WC gives trigonal PtAuSb<sub>2</sub> [No. 164] an energy of formation of -0.26 eV/atom.

r2SCAN+rVV10 predicts that tetragonal Ba<sub>2</sub>RhSbN [No. 123] has a unscreened plasma energy of free electrons of 4.12 eV, a least unscreened plasma energy over polarisations of 1.78 eV, a lowest plasmon of 10.15 eV, a sunlight absorbed by an opaque piece of 53 % and a width of hyperbolic range of 1.21 eV.

PBEsol+DMFT predicts that tetragonal MnPb<sub>2</sub> [No. 140] (remark: not the ground state) has a largest lasting moment of a d shell in the paramagnet of 3.335 μB and a largest instantaneous moment of a d shell of 3.517 μB.

DFT-PBEsol gives monoclinic NaBi<sub>2</sub>NbO<sub>6</sub> [No. 14] a volume of 13.6 Å³/atom.

r2SCAN+rVV10 gives monoclinic Sr<sub>5</sub>N<sub>2</sub>Se<sub>2</sub> [No. 12] an elastic constant (C46) of 2.5 GPa.

DD-RSH-CAM predicts that a magnesium atom occupying an indium lattice site in zincblende InAs has a transition level above valence band (0/-1) of 0.02 eV and a transition level below conduction band (0/-1) of 0.45 eV.

r2SCAN+rVV10 gives K2GeF6 [P63mc] a shear modulus of 18 GPa and a Young's modulus of 45 GPa.

B3PW91 predicts that monoclinic Gd<sub>3</sub>Na<sub>2</sub>InS<sub>6</sub> [No. 12] has a net moment of 1.75 μB/atom.

DFT (r2SCAN) gives rhombohedral V<sub>3</sub>Mn<sub>2</sub>Ga<sub>2</sub> [No. 166] a bulk modulus of 117 GPa.

r2SCAN+SOC gives tetragonal BaAg<sub>2</sub>SiSe<sub>4</sub> [No. 121] (remark: The undoped crystal's own electrons and holes change the coefficient by 10 μV/K or more up to 10¹⁸ per cm³ at 900 K, and the second set's often at heavier doping and lower temperature too. Those values hang on the gap, and on giving electrons and holes the same relaxation time. r2SCAN usually makes a gap too narrow. HSE06 gives these bands a gap of 1.21 eV) a undoped carriers of each sign (600 K) of 1.2e+16 per cm³ and a undoped carriers of each sign (900 K) of 2.4e+17 per cm³.

r2SCAN+rVV10 predicts that CrB-type ScGa has an energy of formation of -0.69 eV/atom.

r2SCAN+rVV10 gives C34H42Cl2N2 [P-1] a shear modulus of 5.6 GPa, a Young's modulus of 14.6 GPa, a Poisson ratio of 0.29, a density of 1.35 g/cm³, a hydrostatic bulk modulus of 11.4 GPa and a universal anisotropy index of 2.2.

r2SCAN with HSE06 band edges predicts that a fluorine atom occupying a sulfur lattice site in orthorhombic Hg<sub>2</sub>ZnS<sub>3</sub> [No. 36] (4a site (0, 0.36, 0.85), most favorable growth conditions for the defect) has a formation energy with Fermi level in mid gap of 0.40 eV.

DFT (r2SCAN) predicts that tetragonal Y<sub>4</sub>RhAg<sub>3</sub> [No. 123] has a width of hyperbolic range of 0.00 eV and a mean interband ε2 from 800 to 2500 nm of 23.

hybrid DFT (HSE06) predicts that a (101)-oriented surface of tetragonal In<sub>2</sub>GeTe [No. 122] (terminated by a half layer of Te, with In beneath, from the bulk band edges) has a surface electron affinity of 4.79 eV.

DFT (r2SCAN) gives tetragonal SrCu<sub>2</sub>O<sub>2</sub> [No. 141] a rms displacement along one axis at 298 K (Sr) of 0.097 Å, a rms displacement along one axis at 298 K (Cu) of 0.116 Å and a rms displacement along one axis at 298 K (O) of 0.113 Å.

DFT (r2SCAN) predicts that Pt3Zn [R-3m] has an energy of formation of -0.28 eV/atom.

DFT (r2SCAN) predicts that ZrPt [Pm-3m] has a wavelength (dip in reflectance) of 430 nm and a reflectance (dip in reflectance) of 16 %.

hybrid DFT (HSE06) predicts that CdSnAs2 [I-42d] has a calculated band gap with spin-orbit coupling of 0.19 eV. Measurements on CdSnAs2 (I-42d) find a band gap of 0.26 eV (chalcopyrite, 298 K).

r2SCAN+rVV10 predicts that orthorhombic BaSr<sub>2</sub>Ni [No. 63] has a mean Bader basin volume (Ba) of 41.6 Å³, a mean Bader basin volume (Sr) of 36.4 Å³ and a mean Bader basin volume (Ni) of 43.9 Å³.

r2SCAN+rVV10 gives Nb2MoTe6 [C2/m] a permittivity at 633 nm (ε1) of 14 and a permittivity at 633 nm (ε2) of 12.

DFT (r2SCAN) predicts that orthorhombic La<sub>2</sub>Pt<sub>9</sub>Al [No. 65] has a colour CIELAB (L*) of 83, a colour CIELAB (a*) of 0.00, a colour CIELAB (b*) of 4 and a colour CIELAB (C*) of 4.

DFT (r2SCAN) predicts that Sc4Pd5Zn [P4/mmm] has an interband ε2 (3 eV) of 5.1 and an interband ε2 (5 eV) of 13.

DFT (r2SCAN) gives a random alloy of Ga0.625Mo0.375N [P63mc] (remark: The cell didn't keep the structure that is given, since its atoms lie 0.29 Å (rms) from their sites, so its values are those of a distorted form) a volume of 11.9 Å³/atom.